[r2SCAN+U] Ba2NpMoO6 [I4/m]: number of electrons in occupied 5p states per Ba atom = 5.9, centre of gravity of the occupied Ba 5p states with respect to the top of the valence band = -12.48 eV, number of electrons in occupied 6d states per Np atom = 1.6, centre of gravity of the occupied Np 6d states with respect to the top of the valence band = -4.45 eV, number of electrons in occupied 5f states per Np atom = 3.6, centre of gravity of the occupied Np 5f states with respect to the top of the valence band = -2.16 eV
[r2SCAN+U] KCrV2O7 [P2/c], at 600 K: 50% quantile of the κL-weighted phonon frequency distribution = 71 cm-1, 90% quantile of the κL-weighted phonon frequency distribution = 384 cm-1
[r2SCAN] Mo5Mn [Cmmm]: (ρλ)_max (worst transport axis) = 13.8 ×10⁻¹⁶ Ω m², spin polarization of the current = -25 %
[r2SCAN+rVV10] In4As3P [Pmm2], neutral P monovacancy (V_P), P-rich growth conditions: E_f = 2.7 eV
[r2SCAN] Y2Sc3Se6 [C2/m]: λ_dip (reflectance) = 600 nm, R at the reflectance dip = 8 %
[GFN1-xTB (tight binding)] 2H-WSe2, [11-20], [0001] shear strain component = +4.5%: strain energy = 1.883 meV atom⁻¹, shear stress = 0.657 GPa
[HSE06] Rb3Tb2YO6 [C2/m] (remark: 4f levels left out): calculated minimum direct band gap = 5.15 eV
[r2SCAN] SrAuAl3 [I4mm]: Fermi-level DOS including spin-orbit effects = 0.36 per eV per atom